Simulation summary

Crystal  Space group  System  Method  Remark  Solution enthalpy referenced to the pure solute element [eV]
MgNi3B2  P6422  dilute O solute on B's site  r²SCAN  with a chemical potential of -0.82 eV for the replaced atom  -0.25
Ti3SiN2  P63/mmc  dilute O solute on N's site  r²SCAN  with a chemical potential of -2.68 eV for the replaced atom  -4.05
titanium monosulfide (TiS)  P-6m2  Cu at infinite dilution  r²SCAN  it replaces Ti; with a chemical potential of -1.56 eV for the replaced atom  2.03
Sr2IrO4  I41/acd  dilute Si solute  r²SCAN  it replaces Ir; with a chemical potential of -0.06 eV for the replaced atom  -5.79